First-principles data

Within r2SCAN meta-GGA, Tm3NiSi3 [#12] is found to have a plasma frequency anisotropy ω_p,mid/ω_p,max along the principal axes of 0.79, a solar absorptance of a flat surface of 51 %, a T_vis (daylight, 10 nm thick film) of 30.6 %, a −Re(ε)/Im(ε) at a wavelength of 555 nm of 0.00, an optical reflectance for 555 nm light of 43 % and a difference in reflectivity between polarization directions at a wavelength of 555 nm of 0 points.
Within r2SCAN meta-GGA, TbCu6Al6 [#71] is found to have a plasma frequency anisotropy ω_p,mid/ω_p,max along the principal axes of 0.79, a solar absorptance of a flat surface of 37 %, a T_vis (daylight, 10 nm thick film) of 21 %, a −Re(ε)/Im(ε) at a wavelength of 633 nm of 0.01, an optical reflectance for 633 nm light of 56 % and a difference in reflectivity between polarization directions at a wavelength of 633 nm of 9 points.